First-principles data

When PtSe$_{7}$V$_{2}$ (No. 12) is calculated with DFT-HSE06, the calculated bandgap is 0.0 eV.